Simulation summary

| formula | space group | method | remark | result |
|---|---|---|---|---|
| Ni$_{8}$CN | Fm-3m | PBE | another spin order may be lower | net magnetisation per formula unit 2.72 μB |
| C$_{6}$H$_{14}$Cl$_{4}$CoN$_{2}$ | P2$_{1}$/c | r2SCAN+rVV10 | another spin order may be lower | total magnetic moment 3.00 μB/formula unit |